First-principles data

Compound & Space group & Case & Method & Lowest optical phonon at the zone centre (negative if imaginary) [cm⁻¹] \\
\hline
orthorhombic titanium diselenide & #60 & biaxially strained by -0.8% in the (001) plane & PET-OMAD-S (machine-learned potential) & 67.95 \\
tetragonal Zr$_{3}$Te & #123 & - & PBEsol & -120.1 \\
tetragonal MgHgZn$_{2}$Te$_{4}$ & #115 & - & r2SCAN & 26.64 \\
LiLuNiSn & F-43m & - & PBEsol & 149.0 \\